Calculated properties

## YTlTe2 (R-3m)
PET-OMAD-S (machine-learned potential) results
S(298.15 K): 200.40 J/(mol K)

## beta-copper(I) iodide (CuI) (P6_3mc)
PET-OMAD-S (machine-learned potential) results
S(298.15 K): 89.52 J/(mol K)
measured: CuI (F-43m): standard entropy = 96.7 J/(mol K) (298 K)